DFT results

We ran r2SCAN on HfZr3C2S2 in P3m1 and found that its lattice parameter along the a axis is 3.414 Å and its lattice constant c is 12.15 Å.
We ran r2SCAN on Sr4In5Ge2 in P2/m and found that its ⟨q_Bader⟩(Sr) is 1.35 e, its ⟨q_Bader⟩(In) is -0.66 e and its ⟨q_Bader⟩(Ge) is -1.04 e.
When CsMgAsS3 in P21/m is calculated with r2SCAN+rVV10, the ⟨q_Bader⟩(Cs) is 0.82 e, the ⟨q_Bader⟩(Mg) is 1.66 e, the ⟨q_Bader⟩(As) is 0.90 e and the ⟨q_Bader⟩(S) is -1.13 e.
We ran HSE06 on zirconium-site niobium in Mg4ZrN4 in P-1 and found that its transition level ε(0/+1) measured from the VBM is 2.38 eV and its donor ionization energy (0/+1) is 0.03 eV.
We ran LDA on CaIn2SnO6 in R-3 (remark: doubtful) and found that its directional harmonic mean hole mass ⟨1/m_h*⟩⁻¹ is 1.803 mₑ.
We ran HSE06 on Ag3HfF7 in Cm and found that its lowest ω_opt(Γ) (< 0 if imaginary) is 20.15 cm⁻¹.
We ran PBEsol on Nb5Ag in Cmmm (+3% uniaxial strain along [100], other dimensions held) and found that its lowest ω_opt(Γ) (< 0 if imaginary) is 89.29 cm⁻¹.
When MgLuScIn in F-43m (on the lattice of MgLaScIn) is calculated with rev-vdW-DF2, the calculated band gap E_g is 0.0 eV.
We ran r2SCAN+rVV10 on HS2IO8 in P21/c and found that its elastic stiffness C46 is 1.2 GPa.
We ran r2SCAN on BaSrScTiO6 in F-43m and found that its compression modulus is 155 GPa.
When SrCa2Sb2 in P-3m1 is calculated with r2SCAN+rVV10, the formation energy from the elements is -1.2 eV per atom.
When MgZn4S3Se2 in R3m (+1.2% uniaxial strain along [1-100]) is calculated with r2SCAN, the calculated direct gap E_g,dir is 2.073 eV.
When the random-alloy phase of Ag3As0.25P0.75O4 in P-43n is calculated with r2SCAN (remark: The cell didn't keep the structure that is given, since the atoms of one kind of site moved 0.28 Å together, so its values are those of a distorted form), the alloy mixing energy E_mix is -1.4 meV per atom, the regular-solution interaction parameter is -0.058 eV per shared site, the density is 6.43 g/cc and the deviation from Vegard's law, (V − V_Vegard)/V_Vegard is 0.2 %.
We ran r2SCAN+D3(BJ)-ATM on MoSi2-type Au2Al and found that its mean atomic volume is 16 Å³ per atom.
When scandium on the gold site in half-Heusler ScAuSn in F-43m (in the growth that favours it most) is calculated with r2SCAN with HSE06 band edges (remark: further charges may be stable), the formation energy at the VBM for charge state +2 is 4.08 eV, the formation energy at the VBM for charge state +1 is 3.68 eV, the formation energy at the VBM for charge state 0 is 3.62 eV and the formation energy at the VBM for charge state -2 is 4.40 eV.
We ran r2SCAN + SOC on negative charge carriers (e⁻) in Cd2Sn2AsP3 in C2 (remark: The undoped crystal's own electrons and holes change the coefficient by 10 μV/K or more up to 10¹⁸ per cm³ at 900 K, and the second set's often at heavier doping and lower temperature too. Those values hang on the gap, and on giving electrons and holes the same relaxation time. r2SCAN usually makes a gap too narrow. HSE06 gives these bands a gap of 0.99 eV) and found that its maximum power factor divided by relaxation time at 900 K with a Seebeck coefficient magnitude of at least 100 μV/K is 5.0 ×10¹⁰ W/(m K² s).